mTASK run on tetragonal intermetallic FePtNi2 [I-4m2, #119], (1 0 0) slab, 7.3 Å film finished: WF = 4.21 eV
r2SCAN run on monoclinic calcium manganese oxide (Ca5MnO6) [C2/m, #12], (1 3 1) slab finished: valence band maximum below the vacuum level = 2.95 eV
r2SCAN+rVV10 run on tetragonal Fe2B(001)/tetragonal Zr3GeO8(001) finished: d_min (film–substrate) = 1.90 Å, interface dipole (ID) = -0.0306 eV
r2SCAN run on monoclinic Co19Si8B4 [C2, #5] finished: nearest-neighbour B–B distance = 2.08 Å, minimum Co–B interatomic distance = 2.11 Å, minimum Co–Si interatomic distance = 2.20 Å
r2SCAN run on monoclinic intermetallic PaCrAl [C2/m, #12] finished: electric field gradient (EFG) V_zz at chromium nuclei = 8.05 ×10²¹ V/m², Cr quadrupolar asymmetry parameter η_Q = 0.57, modulus of the chromium nuclear quadrupole coupling e²Qq/h = 29.2 MHz, highest-frequency Cr NQR line = 15.4 MHz, electric field gradient (EFG) V_zz at aluminum nuclei = 1.83 ×10²¹ V/m², Al quadrupolar asymmetry parameter η_Q = 0.72
MACE-MPA-0 (machine-learned potential) run on monoclinic intermetallic Pd10ZnAg [C2/m, #12] finished: volume = 15.6 Å3/atom
r2SCAN with HSE06 band edges run on Nb3Pb/SiGe(110) metal-semiconductor junction (remark: this method failed its lab check) finished: n-type SBH = 0.70 eV, p-type SBH = 0.33 eV
HSEsol run on orthorhombic Sb2OS2 [Cmc2_1, #36] finished: calculated lowest direct band-gap energy E_dir = 1.087 eV
r2SCAN run on Ce2Sc3Si4 [Pnma] finished: magnetisation μ_0M = 0.19 T, spin polarisation at the Fermi level = 56 %
r2SCAN+U run on trigonal Ba3MnSb2O6 [P-3m1, #164] (remark: may be too low, without LO-TO splitting) finished: maximum phonon wavenumber = 612 1/cm
r2SCAN+rVV10 shifted to the HSE06 gap run on triclinic CuIBr3 [P-1, #2] finished: calculated optical absorption onset relative to E_g = 0.23 eV, energy at which direct absorption first reaches 10 per micrometre = 1.69 eV, ideal solar conversion efficiency of a 0.5 micron thick PV cell without phonon-assisted absorption = 26.2 %
r2SCAN run on monoclinic yttrium zirconium oxide (YZrO3) [C2, #5] finished: static ε_r = 23.2
r2SCAN+rVV10 run on rhombohedral indium hafnium selenide (InHfSe2) [R3m, #160] finished: E_f = -1.07 eV per atom
r2SCAN run on LaIr2Sn2 [P4/nmm] finished: E_f = -0.68 eV per atom
r2SCAN run on monoclinic strontium zinc beryllium fluoride (SrZnBe2F8) [C2/m, #12] finished: m_h* along b = 11 m_e, hole effective mass along a = 25 m_e
LDA run on La2Se3 [P21/m], (110) surface, 11.3 Å film finished: surface electron affinity (EA) = 4.48 eV